DFT (r2SCAN) gives HfPd5Au6 (Immm) an interband ε2 (0.5 eV) of 86, an interband ε2 (0.75 eV) of 42, an interband ε2 (1 eV) of 33, an interband ε2 (1.25 eV) of 28, an interband ε2 (1.5 eV) of 27 and an interband ε2 (2 eV) of 20.